orthorhombic scandium aluminum indium fluoride Sc3AlIn2F14 (Imm2) by r2SCAN meta-GGA => volume of the conventional unit cell (40 atoms) 545.1 Å³
orthorhombic GeNb3Te6 (Pnma) by r2SCAN+rVV10 => cell volume V (40 atoms) 1065 Å³
trigonal intermetallic Ba3Bi2 (P-3m1) by DFT (PBEsol) => unit-cell volume (Z = 1) 223.1 Å³
orthorhombic intermetallic Hg2Ga3AlIn2 (Immm) by r2SCAN meta-GGA => volume of the conventional unit cell 354.2 Å³, number of formula units Z 2
LuGaO3 (P63cm) by r2SCAN+rVV10 => unit-cell volume 354.0 Å³, number of formula units Z 6, volume per atom 11.80 Å³
rock-salt HfN (Fm-3m) by DFT (PBE) => unit cell volume 94.00 Å³, number of formula units Z 4
CuAlSiSe4 (I-4) by AM05 => unit-cell volume 313.4 Å³, number of formula units Z 2
monoclinic In4N2PAs (Cm) by r2SCAN meta-GGA => cell volume 333.7 Å³, number of formula units Z 2, volume per atom 20.86 Å³
cubic intermetallic TaCoCu4 (F-43m) by HSE06 hybrid DFT => volume of the conventional unit cell (24 atoms) 296.0 Å³, volume per atom 12.33 Å³
tetragonal intermetallic BaPtSn3 (I4mm) by AM05 => volume of the unit cell (Z = 2) 264.0 Å³
tetragonal cesium strontium vanadium oxide Cs2SrV4O12 (P4/mmm) by r2SCAN meta-GGA => unit-cell volume 352.3 Å³, number of formula units Z 1
Rb4Ce3ScS8 (R-3m) by r2SCAN+rVV10 => conventional cell volume (hexagonal axes) 1356 Å³, number of atoms in the cell 48
hexagonal intermetallic KPt3Al2 (P6/mmm) by r2SCAN meta-GGA => cell volume 109.5 Å³, number of formula units Z 1
rhombohedral barium palladium copper silicide BaPdCuSi (R3m) by DFT (PBEsol) => unit cell volume (hexagonal axes) 261.1 Å³, number of formula units Z 3
orthorhombic zirconium tantalum carbide ZrTa2C3 (Immm) by DFT (PBEsol) => volume of the conventional unit cell (Z = 2) 137.4 Å³
tetragonal Nb2SiN (P4/mmm) by PET-OMat-S (machine-learned potential) => unit cell volume 56.76 Å³, number of formula units Z 1, volume per atom 14.19 Å³